Task: estimate the r²SCAN+U result for KAgFe2O4 [#164].
Answer: unit cell volume 100.2 Å³ and number of atoms in the cell 8

Task: estimate the r²SCAN result for KMoF3 [#140].
Answer: cell volume (Z = 4) 364.0 Å³ and volume per atom 18.20 Å³